Ba₂VO₄ [#14]; r2SCAN+U; elastic stiffness C11 103 GPa; elastic stiffness C12 45.0 GPa; elastic stiffness C13 47.5 GPa; elastic stiffness C22 145 GPa; elastic stiffness C23 47.8 GPa; elastic stiffness C33 105 GPa
MnCo₅Zn₂ [#139]; DFT-r2SCAN; elastic stiffness C11 330 GPa; elastic stiffness C12 45.8 GPa; elastic stiffness C13 129 GPa; elastic stiffness C33 232 GPa; elastic stiffness C44 131 GPa; elastic stiffness C66 51.6 GPa
Ag₄HgSi₂S₇ [#9]; DFT-r2SCAN; elastic stiffness C11 82.5 GPa; elastic stiffness C12 41.1 GPa; elastic stiffness C13 48.6 GPa; elastic stiffness C22 66.1 GPa; elastic stiffness C23 41.0 GPa; elastic stiffness C33 78.4 GPa
Zr3IrCu2 [Cmmm]; DFT-r2SCAN; elastic stiffness C44 50.0 GPa; elastic stiffness C55 61.1 GPa; elastic stiffness C66 27.6 GPa
La₆Al₂GeS₁₄ [#143]; DFT-r2SCAN; elastic stiffness C15 2.0 GPa
SnSb₂Se₅ [#1]; r2SCAN+rVV10; elastic stiffness C24 -3.5 GPa; elastic stiffness C25 -0.2 GPa; elastic stiffness C26 -1.9 GPa; elastic stiffness C34 -10.9 GPa; elastic stiffness C35 1.5 GPa; elastic stiffness C36 0.2 GPa
C8H2Ag5N5O9 [P-1]; r2SCAN+rVV10; elastic stiffness C11 52.3 GPa; elastic stiffness C12 30.1 GPa; elastic stiffness C13 31.2 GPa; elastic stiffness C22 53.9 GPa; elastic stiffness C23 58.2 GPa; elastic stiffness C33 83.2 GPa
C₁₃H₁₄MnNO₃ [#5]; r2SCAN+rVV10; elastic stiffness C46 0.7 GPa
Mn2RhPt9 [P4/mmm]; DFT-r2SCAN; elastic stiffness C11 328 GPa; elastic stiffness C12 194 GPa; elastic stiffness C13 191 GPa; elastic stiffness C33 326 GPa; elastic stiffness C44 110 GPa; elastic stiffness C66 108 GPa
BaPt₃Au₂ [#191]; DFT-r2SCAN; elastic stiffness C11 199 GPa; elastic stiffness C12 94.2 GPa; elastic stiffness C13 103 GPa; elastic stiffness C33 256 GPa; elastic stiffness C44 51.5 GPa
Ca3Ni6IrB2 [R-3m]; DFT-r2SCAN; elastic stiffness C11 205 GPa; elastic stiffness C12 78.9 GPa; elastic stiffness C13 82.7 GPa; elastic stiffness C33 258 GPa; elastic stiffness C44 51.2 GPa; elastic stiffness C14 5.7 GPa
LaPdO₃ [#62]; DFT-r2SCAN; elastic stiffness C44 42.1 GPa; elastic stiffness C55 17.5 GPa; elastic stiffness C66 58.3 GPa